First-principles data

compound	symmetry	functional	remark	result
CrPdNi4	F-43m	r²SCAN	not the ground state	cell volume V (Z = 4) 289.9 Å³
B2SO6	C2, #5	r2SCAN+rVV10	-	cell volume V 384.1 Å³; number of atoms in the cell 36
ZrMoSe2Te2	Cm, #8	PBE+D3(BJ)	-	cell volume V 286.2 Å³; number of atoms in the cell 12; volume per atom 23.85 Å³
Nb2MnRu	Fm-3m	HSE06	-	cell volume V 238.4 Å³; number of atoms in the cell 16